DFT results

[DFT-r2SCAN] Sc₄CNS₂ (P3̄m1, No. 164): Sc-3d N(EF) per eV per Sc atom = 0.49, C-2p N(EF) per eV per C atom = 0.027, N-2p N(EF) per eV per N atom = 0.035, S-3p N(EF) per eV per S atom = 0.037
[DFT-r2SCAN] AlZn₄Sr₅ (P4/mmm, No. 123): Sr-4d N(EF) per eV per Sr atom = 0.70, Zn-3d N(EF) per eV per Zn atom = 0.004, Al-3p N(EF) per eV per Al atom = 0.72
[DFT-r2SCAN] Pt2SnSb3 (Pm): Pt-5d N(EF) per eV per Pt atom = 0.082, Sn-5s N(EF) per eV per Sn atom = 0.024, Sn-5p N(EF) per eV per Sn atom = 0.23, Sb-5s N(EF) per eV per Sb atom = 0.021, Sb-5p N(EF) per eV per Sb atom = 0.26
[DFT-r2SCAN] MgCu5In2 (P4/mmm): Cu-3d N(EF) per eV per Cu atom = 0.077, In-5s N(EF) per eV per In atom = 0.069, In-5p N(EF) per eV per In atom = 0.44